Computed values

Crystal & Space group & Theory & Direct-transition absorption onset at α = 1 × 10⁴ cm⁻¹ [eV] & Calculated onset–gap separation (E$_{onset}$ − E$_{gap}$) [eV] & Direct-transition absorption onset at α = 10 × 10⁴ cm⁻¹ [eV] & Linear absorption coefficient (direct transitions, 589 nm) [per μm] & Limiting efficiency of a 0.5-micrometre-thick solar cell based on the direct absorption spectrum [%] \\
\hline
Mg$_{3}$MnBr$_{8}$ & R$\bar{3}$m & r2SCAN+U+rVV10 shifted to the HSE06 gap & 5.56 & 0.73 & 5.88 & 0.00 & 0.0 \\
Ni(H$_{3}$PO$_{4}$)$_{2}$(H$_{2}$PO$_{4}$)$_{2}$ & P$\bar{1}$ & r2SCAN+U+rVV10 shifted to the HSE06 gap & 6.28 & 0.18 & 9.21 & 0.00 & 0.0 \\
C12H12CoO6 & P21/c & r2SCAN+rVV10 shifted to the HSE06 gap & 2.92 & 0.04 & 3.04 & 0.00 & 4.3 \\
Sr$_{2}$CoSbO$_{6}$ & C2/m & r2SCAN+U shifted to the HSE06 gap & 3.03 & 0.22 & 3.29 & 0.00 & 4.4 \\